Calculated properties

| Formula | Symmetry | Case | Theory | Remark | Result | experimental value |
|---|---|---|---|---|---|---|
| Au3KRb2Sb2 | R-3m, No. 166 | - | r²SCAN+rVV10 | - | lowest optical vibration at Γ 28 cm⁻¹; highest vibration at Γ, with the longitudinal shift 195 cm⁻¹ | - |
| AsBeRb | C2/m, No. 12 | - | r²SCAN+rVV10 | - | density 3.41 g/cm³; cohesive energy 3.11 eV/atom | - |
| Fe2Zn | Fd-3m, No. 227 | - | DFT (r2SCAN) | - | density 7.45 g/cm³; energy above competing phases 248 meV/atom; cohesive energy 3.37 eV/atom; states at Fermi level 0.74 per eV per atom | - |
| NbSe2 | P63/mmc | sheet, 4 layers | PBE+D3(BJ) | doubtful | cleavage energy 0.6 J/m2 | - |
| C2N2PbS2 | C2/c, No. 15 | gap: own, wavelength: 589, thickness: 500 | DFT (r2SCAN) | - | birefringence at 589 nm 0.841; Abbe number 8.2 | - |
| Co4GeMn2W | I4_1/amd, No. 141 | transition: Curie | PBE force theorem, mean field | - | mean-field Curie temperature by the force theorem 1251 K | - |
| B2ErIr3 | P6/mmm, No. 191 | - | DFT (r2SCAN) | - | density 16.00 g/cm³; energy above competing phases 5 meV/atom; states at Fermi level 0.30 per eV per atom | B2ErIr3 (C2/m): density 16.16 g/cm³ (calculated from unit cell, X-ray diffraction) |
| Ca3Cu2NaO6 | Cm, No. 8 | - | r²SCAN+rVV10 | - | width of the clear window above the lowest plasmon 0.00 eV; width of the hyperbolic range of photon energy 1.68 eV; chroma C* 16; lightness L* 55; redness a* 3; yellowness b* 15 | - |